First-principles data

FeSe4 in C2/m, #12 (at the lattice parameters of RuSe4) was studied in PBEsol+DMFT, where its γ equals 6.885 mJ/(mol K²).

Within r²SCAN+rVV10, CsErSiS4 in P2_12_12_1, #19 is found to have a heat capacity Cv at 50 K of 51.8 J/(mol K), a heat capacity Cv at 100 K of 95.9 J/(mol K), a heat capacity Cv at 200 K of 137.2 J/(mol K), a heat capacity Cv at 298 K of 154.0 J/(mol K), a heat capacity Cv at 600 K of 168.7 J/(mol K) and a heat capacity Cv at 1000 K of 172.2 J/(mol K).

Within PBEsol+DMFT, the (11-20) surface plane of CoPdNi4 in P3m1, #156 (3.8 Å thick film) is found to have a γ of 220.32 mJ/(mol K²).

Y3ZnN in Pm-3m, #221 was studied in DFT (r2SCAN), where its E_above_hull equals 54 meV/atom, its E_coh per atom equals 4.65 eV atom⁻¹, its total DOS at the Fermi energy equals 0.47 per eV per atom, its unrenormalised electronic heat capacity coefficient equals 5.50 mJ/(mol K²) and its density ρ equals 5.31 g cm⁻³.

Within PET-OMAD-S (machine-learned potential), BaSO3 (barium sulphite) in P2_1/m, #11 is found to have a lowest optical phonon frequency at Γ (imaginary shown as negative) of 71.20 1/cm, a mean coefficient of linear thermal expansion at T = 300 K of 20.43 10⁻⁶/K, a macroscopic Grüneisen parameter at 300 K of 1.514, a Cp at 300 K of 96.80 J/(mol K) and an entropy S at T = 298.15 K of 124.50 J/(mol K).

Within DFT (r2SCAN), Ba2CuAu3Al4 in P-4m2, #115 is found to have an E_above_hull of 77 meV/atom, an E_coh per atom of 3.79 eV atom⁻¹, a total DOS at the Fermi energy of 0.61 per eV per atom, an unrenormalised electronic heat capacity coefficient of 14.4 mJ/(mol K²), a density ρ of 7.73 g cm⁻³ and a formation energy with SOC of -0.550 eV atom⁻¹.

Sc2IrCo in P4/mmm, #123 was studied in PBEsol+DMFT, where its γ equals 5.792 mJ/(mol K²).

Within DFT (r2SCAN), Gd2In in P63/mmc is found to have an E_above_hull of 0.0 meV/atom, an E_coh per atom of 3.96 eV atom⁻¹, a total DOS at the Fermi energy of 0.85 per eV per atom, an unrenormalised electronic heat capacity coefficient of 6.00 mJ/(mol K²) and a density ρ of 8.23 g cm⁻³.

MoPd6Ga in P4/mmm, #123 was studied in DFT (r2SCAN), where its E_above_hull equals 45 meV/atom, its E_coh per atom equals 4.39 eV atom⁻¹, its total DOS at the Fermi energy equals 0.42 per eV per atom, its unrenormalised electronic heat capacity coefficient equals 8.00 mJ/(mol K²) and its density ρ equals 11.28 g cm⁻³.

V6GeSb in Pm-3, #200 was studied in DFT (r2SCAN), where its E_above_hull equals 16 meV/atom, its E_coh per atom equals 4.62 eV atom⁻¹, its total DOS at the Fermi energy equals 1.00 per eV per atom, its unrenormalised electronic heat capacity coefficient equals 18.96 mJ/(mol K²), its density ρ equals 7.39 g cm⁻³ and its formation energy with SOC equals -0.314 eV atom⁻¹.

Within PBEsol+DMFT, Ru2GeSi in Fm-3m, #225 is found to have a γ of 1.672 mJ/(mol K²).

Within PET-OMAD-S (machine-learned potential), baddeleyite (zirconium oxide) (ZrO2) is found to have a lowest optical phonon frequency at Γ (imaginary shown as negative) of 103.5 1/cm, a mean coefficient of linear thermal expansion at T = 300 K of 3.951 10⁻⁶/K, a macroscopic Grüneisen parameter at 300 K of 0.603, a Cp at 300 K of 57.18 J/(mol K) and an entropy S at T = 298.15 K of 51.36 J/(mol K). In the lab, it shows a linear thermal expansion coefficient of 8.2 10⁻⁶/K (baddeleyite, mean linear coefficient, alpha_1000), a heat capacity of 56.04 J/(mol K) (monoclinic, 298 K) and a standard entropy of 50.36 J/(mol K) (baddeleyite, 298.15 K).